Compound; Symmetry; Case; Theory; Remark; Result
SrAg2RuF8; P2/m; -; r2SCAN meta-GGA; -; "vib. free energy (50 K) 43 meV per atom; vib. free energy (100 K) 39 meV per atom; vib. free energy (200 K) 22 meV per atom; vib. free energy (298 K) -5 meV per atom; vib. free energy (600 K) -126 meV per atom; vib. free energy (1000 K) -345 meV per atom"
inverse perovskite LiSrH3; -; -; r2SCAN meta-GGA; -; net spin moment 0.00 Bohr magnetons per atom
amorphous Dy0.7Ga0.3O0.91N0.39 on GaN; -; -; r2SCAN meta-GGA; a learned potential made the glass; "density ρ of the insulating film 7.595 g/cm3; insulator's high-frequency relative permittivity ε∞ 4.425"
Ti2SnSe6; P-31m; at a pressure of 0.5 GPa; HLE17; -; mean density of states in a window of roughly ±0.2 eV centred on EF 0.242 states/eV per atom
AgInGa4Se8; P1; -; r2SCAN+rVV10; -; "ρ 5.30 g/cm3; cohesive energy of the solid 3.46 eV atom⁻¹"
Pr2Cu2O5; Pbam; 300 K; r2SCAN meta-GGA; -; "κL along a in a single 100 nm grain 1.9 W/(m·K); b-axis lattice thermal conductivity of a single 100 nm grain 1.8 W/(m·K); single-grain lattice thermal conductivity κl (c axis, 100 nm grain) 3.3 W/(m·K)"
Sr7SiN6; Pbcn; -; r2SCAN meta-GGA; -; "number of electrons in occupied 3p states per Si atom 1.1; silicon 3p band centre (filled states only, valence band top at zero) -2.99 eV; number of electrons in occupied 2p states per N atom 4.7; nitrogen 2p band centre (filled states only, valence band top at zero) -1.07 eV"
cryolite-type Na3MnF6; -; -; r2SCAN+U; -; "electron effective mass mn* (density of states) 13 m_0; effective density of states for electrons at T = 300 K 1.1e+21 cm^-3; energy offset of the next same-spin conduction band 0.00 eV; spin splitting between the conduction band edges 2.09 eV; hole mass 47 m_0; density-of-states mass md* for holes 19 m_0"
Nb4MoRu; P4/mmm; -; r2SCAN meta-GGA; -; "volume-specific absorption cross-section σ_abs/V of a small sphere in H₂O (400–700 nm) 9.6 μm²/μm³; volume-specific absorption cross-section σ_abs/V of a small sphere in H₂O (700–1350 nm) 3.7 μm²/μm³"
K2RuO2; I4/mmm; -; HSE06+D3; -; heat of formation -0.96 eV atom⁻¹
AgTaS3; Cmcm; chlorine replacing sulfur (ClS), growth environment most conducive to this defect, lattice site 4c (0, 0.9, 0.25); r2SCAN with HSE06 band edges; -; "formation energy at the VBM for charge state +1 0.83 eV; formation energy at the VBM for charge state 0 1.19 eV"
BaMn8O16; P2/c; -; r2SCAN+U; -; "electron effective mass mn* (density of states) 7.5 m_0; effective density of states for electrons at T = 300 K 5.2e+20 cm^-3; energy offset of the next same-spin conduction band 0.00 eV; hole mass 15 m_0; density-of-states mass md* for holes 10 m_0; valence band effective density of states Nv at 300 K 8.5e+20 cm^-3"